Calculated properties

[Boltzmann equation in r²SCAN] orthorhombic ZnGaGeN₃ (space group No. 21), temperature: 300: avg. lattice thermal conductivity (LTC) at 300 K with the r2SCAN meta-GGA = 75.7 W/m-K, lattice thermal conductivity along the least conductive direction at 300 K (BTE, r2SCAN) = 72.68 W/m-K, anisotropy factor κ_lat(max)/κ_lat(min) at T = 300 K from the BTE with the r2SCAN meta-GGA = 1.09, r2SCAN BTE mode-averaged phonon linewidth normalized by frequency at 300 K = 0.35 %, relative coherence contribution to the lattice thermal conductivity at 300 K (BTE, r2SCAN) = 0.59 %
[Boltzmann equation in r²SCAN] monoclinic CeHf₇O₁₆ (space group No. 5), temperature: 300: avg. lattice thermal conductivity (LTC) at 300 K with the r2SCAN meta-GGA = 6.2 W/m-K, lattice thermal conductivity along the least conductive direction at 300 K (BTE, r2SCAN) = 4.34 W/m-K, anisotropy factor κ_lat(max)/κ_lat(min) at T = 300 K from the BTE with the r2SCAN meta-GGA = 1.67, r2SCAN BTE mode-averaged phonon linewidth normalized by frequency at 300 K = 1.75 %, relative coherence contribution to the lattice thermal conductivity at 300 K (BTE, r2SCAN) = 8.89 %
[Boltzmann equation in r²SCAN] orthorhombic RbAl₃GeSb₂ (space group No. 40), temperature: 300: avg. lattice thermal conductivity (LTC) at 300 K with the r2SCAN meta-GGA = 0.90 W/m-K, lattice thermal conductivity along the least conductive direction at 300 K (BTE, r2SCAN) = 0.85 W/m-K, anisotropy factor κ_lat(max)/κ_lat(min) at T = 300 K from the BTE with the r2SCAN meta-GGA = 1.10, r2SCAN BTE mode-averaged phonon linewidth normalized by frequency at 300 K = 3.95 %, relative coherence contribution to the lattice thermal conductivity at 300 K (BTE, r2SCAN) = 15.73 %
[Boltzmann equation in r²SCAN] trigonal ZnAlON (space group No. 156), temperature: 300: avg. lattice thermal conductivity (LTC) at 300 K with the r2SCAN meta-GGA = 58.1 W/m-K, lattice thermal conductivity along the least conductive direction at 300 K (BTE, r2SCAN) = 45.79 W/m-K, anisotropy factor κ_lat(max)/κ_lat(min) at T = 300 K from the BTE with the r2SCAN meta-GGA = 1.40, r2SCAN BTE mode-averaged phonon linewidth normalized by frequency at 300 K = 0.55 %, relative coherence contribution to the lattice thermal conductivity at 300 K (BTE, r2SCAN) = 0.11 %